DFT results

| compound | space group | theory | result |
|---|---|---|---|
| HfMnB4 | Pbam | r2SCAN meta-GGA | energy above the hull (EAH) 35 meV/atom; E_coh 6.40 eV per atom; Fermi-level density of states 0.23 per eV per atom; γ_bare 3.24 mJ/(mol K²); mass density 8.75 g/cm^3; formation energy with SOC -0.668 eV per atom |
| Ag3GaBr2F6 | C2/m | r2SCAN meta-GGA | energy above the hull (EAH) 54 meV/atom; E_coh 3.15 eV per atom; Fermi-level density of states 0.33 per eV per atom; γ_bare 9.5 mJ/(mol K²); mass density 5.63 g/cm^3 |
| BaPa4O10 | I4/mmm | r2SCAN meta-GGA | energy above the hull (EAH) 12 meV/atom; E_coh 7.53 eV per atom; Fermi-level density of states 0.30 per eV per atom; γ_bare 10.6 mJ/(mol K²); mass density 9.53 g/cm^3; formation energy with SOC -3.825 eV per atom |
| La3Al2Si2 | Immm | r2SCAN meta-GGA | energy above the hull (EAH) 0.0 meV/atom; E_coh 4.76 eV per atom; Fermi-level density of states 0.42 per eV per atom; γ_bare 6.86 mJ/(mol K²); mass density 4.84 g/cm^3 |